Computed values

| formula | space group | method | remark | result |
|---|---|---|---|---|
| zirconium monotelluride | #129 | vdW-DF3-opt1 | - | softest optical mode frequency at q = 0 (negative if unstable) 65.49 cm^-1 |
| monolayer GaTe on Re(10-10) | - | r2SCAN+rVV10 | the sheet didn't stay whole | rigid work of separation 1.927 J/m²; interlayer distance 2.279 Å; work function Φ of the contact 4.867 eV; change in E_vac after adding the 2D layer -0.416 eV |
| LaMg2Pt4Al | #166 | r2SCAN | - | ε2^inter(3 eV) 9.2; ε2^inter(5 eV) 6.1 |
| NaAgCdGeO4 | #82 | PBEsol | - | volume 14.6 A^3/atom |
| AcRhH6 | #166 | r2SCAN | - | bulk modulus K 65 GPa |
| Sr2Bi2O5 | Ima2 | r2SCAN | - | ⟨q_Bader⟩(Sr) 1.60 e; ⟨q_Bader⟩(Bi) 1.74 e; ⟨q_Bader⟩(O) -1.34 e |
| CsNa2AsO4 | #121 | r2SCAN+rVV10 | - | ΔEf -1.89 eV atom⁻¹ |
| BaLa2BeO5 | #14 | r2SCAN | - | band gap pressure coefficient 12.1 meV/GPa; theoretical band gap volume deformation potential -1.44 eV; theoretical rate of change of the minimum vertical gap with the natural logarithm of volume -1.44 eV; bulk modulus of elasticity 118 GPa |